crystal, space group, system, theory, remark, result
LiAuP2, Cc, -, N12, -, reciprocal of the direction-averaged inverse hole effective mass 0.345 m_0
B1 barium oxide, -, "point defect K_Ba, in the growth regime where the defect forms most readily", r2SCAN with HSE06 band edges, further charges may be stable, charge-state +1 formation energy (EF at the VB maximum) 1.08 eV; charge-state 0 formation energy (EF at the VB maximum) 0.65 eV; charge-state -1 formation energy (EF at the VB maximum) 1.00 eV
"Si(111) with a Hf5Si3 overlayer, with Zn segregation", -, -, r2SCAN with HSE06 band edges, this method failed its lab check, Schottky barrier height for electrons 0.38 eV; Schottky barrier height for holes 0.74 eV
ZrZn11, I41/amd, -, r2SCAN, -, interband imaginary permittivity ε″ at 3 eV 27; interband imaginary permittivity ε″ at 5 eV 5.1
YZn4Si2, Cmmm, -, r2SCAN, -, first-neighbor distance r(Si–Si) 2.35 Å; shortest Zn–Si distance 2.49 Å; shortest Y–Si distance 3.04 Å
La2MgZn3In4, P-4m2, -, r2SCAN, -, mean atomic volume 24 Å³/atom
CaLa2Ga3, P4/mmm, -, PBEsol, -, E_f -0.5 eV/atom
Y3Au4In2, Amm2, -, r2SCAN, -, second-order elastic constant C44 41.4 GPa; second-order elastic constant C55 46.4 GPa; second-order elastic constant C66 47.5 GPa
Nb2Ni3Pt, C2, -, RPA@r2SCAN, doubtful: it includes the strain energy of another functional's geometry, E_f -0.3 eV/atom
Ba2Al2Ge2P, C2/m, -, r2SCAN, -, occupation n_5p per Ba atom 6.0; occupied Ba 5p band centre relative to EF -13.40 eV; occupation n_3p per Al atom 2.0; occupation n_4s per Ge atom 1.5; occupied Ge 4s band centre relative to EF -7.67 eV; occupation n_4p per Ge atom 3.5
La2CuFeO6, P21/c, -, r2SCAN+U shifted to the HSE06 gap, -, long-wavelength refractive index 2.82; electronic dielectric constant 7.95; refractive index at 589 nm 3.96; optical birefringence (λ → ∞) 0.056; Δn at 589 nm 0.418; direct absorption onset at α = 1 μm⁻¹ 1.89 eV
NaU2Se6, Immm, -, r2SCAN+rVV10, -, mean atomic volume 25 Å³/atom